First-principles data

DFT-r2SCAN predicts that Mg2Zn in Pnnm has a net moment per formula unit of 0.00 μB. r2SCAN+D4 predicts that monoclinic NOI in C2/m has a net magnetic moment of 0.00 μB per formula unit.